Computed values

scheelite LiLuF₄
functional: DFT (r2SCAN)
E_form: -4.0 eV/atom

alpha-SnO
functional: DFT (r2SCAN)
E_form: -1.4 eV/atom
measured: formation enthalpy -286 kJ/mol (tetragonal)